According to DFT (r2SCAN), AgCu2 (space group No. 139) has a unit cell volume of 80.59 Å³ and a number of formula units Z of 2.
According to DFT (r2SCAN), RuRh5B4 (space group No. 12) has a unit cell volume of 222.0 Å³, a number of atoms in the cell of 20 and a volume per atom of 11.10 Å³.
At the HSEsol level, Ba5Bi6TeCl30 (space group No. 5) shows a unit cell volume of 2717 Å³, a number of atoms in the cell of 84 and a volume per atom of 32.34 Å³.
According to TM, TaNi4Cu (space group No. 216) has a unit cell volume (24 atoms) of 280.4 Å³.
According to SCAN, fluorite CaF2 has a unit cell volume (Z = 4) of 158.8 Å³ and a volume per atom of 13.23 Å³.
At the MACE-MPA-0+D3(BJ) (machine-learned potential) level, chalcopyrite AgGaSe2 shows a unit cell volume (Z = 4) of 394.6 Å³.
At the DFT (PBEsol) level, ZrTiTaN3 (space group No. 156) shows a unit cell volume of 63.04 Å³ and a number of formula units Z of 1.
According to PET-OMat-S (machine-learned potential), Na2TlBiI4Br2 (space group No. 1) has a unit cell volume (Z = 1) of 412.3 Å³ and a volume per atom of 41.23 Å³.
At the DFT (r2SCAN) level, Th5Pb4 (space group No. 193) shows a unit cell volume of 556.2 Å³ and a number of atoms in the cell of 18.
According to DFT (PBEsol), ZrPt2S4Te2 (space group No. 12) has a unit cell volume (Z = 2) of 407.3 Å³.
At the rigid-ion Morse (force field) level, MgNiO2 (space group No. 166) shows a unit cell volume (hexagonal axes) of 112.3 Å³, a number of atoms in the cell of 12 and a volume per atom of 9.356 Å³.
According to DFT (PBEsol), K2NiF4-type Rb2MgF4 has a unit cell volume of 225.9 Å³, a number of atoms in the cell of 14 and a volume per atom of 16.13 Å³.
At the r2SCAN+rVV10 level, CsK4Cl5 (space group No. 59) shows a unit cell volume (20 atoms) of 649.2 Å³ and a volume per atom of 32.46 Å³.
According to PET-OMAD-S (machine-learned potential), W2PtSi3 (space group No. 8) has a unit cell volume (Z = 2) of 168.1 Å³ and a volume per atom of 14.01 Å³.
At the rMS-RPBEl level, Sc3Zn4Sn2 (space group No. 189) shows a unit cell volume of 173.2 Å³ and a number of atoms in the cell of 9.
At the DFT (r2SCAN) level, CoSnO3 (space group No. 148) shows a unit cell volume (hexagonal axes, Z = 6) of 340.2 Å³.